Simulation summary

With GGA-PBEsol, we obtain for ZnCuAg3 (Cm, No. 8) a volume of the unit cell of 451.9 Å³, a number of formula units Z of 6 and a volume per atom of 15.06 Å³.

Calculations on NaAg2AlF6 (Fm-3m, No. 225) with r²SCAN yield a conventional cell volume of 490.1 Å³ and a number of formula units Z of 4.

Calculations on In5GaN3Sb3 (P3m1, No. 156) with GGA-PBEsol yield a unit cell volume (Z = 1) of 251.0 Å³ and a volume per atom of 20.92 Å³.

With r²SCAN, we obtain for Mg3YCu3 (P6_3/m, No. 176) a unit cell volume (14 atoms) of 258.7 Å³.

With r2SCAN+U, we obtain for UGeMoO6 (P4_2nm, No. 102) a volume of the conventional unit cell of 217.8 Å³ and a number of formula units Z of 2.

Calculations on MgHf3Mo (C2/m, No. 12) with r²SCAN yield a cell volume of 1664 Å³ and a number of atoms in the cell of 80.

With HSE, we obtain for RbK4AuP2 (R-3m) a cell volume (hexagonal axes, Z = 3) of 745.8 Å³.

With r²SCAN, we obtain for KAuTe2 (Pmmm) a cell volume (4 atoms) of 147.3 Å³.